Within r2SCAN, Cd3Zn2SSe4 (space group R3m, rhombohedral) is found to have a conventional cell volume (hexagonal axes) of 769.1 Å³, a number of formula units Z of 3 and a volume per atom of 25.64 Å³.
Within HSEsol, HfZr3Sn4O12 (space group P1, triclinic) is found to have a conventional cell volume (20 atoms) of 266.4 Å³.